| formula | symmetry | method | hole mass (harmonic mean over directions) [m_e] |
|---|---|---|---|
| Ba2Br2CaClSb | P4/mmm | MS1 | 0.335 |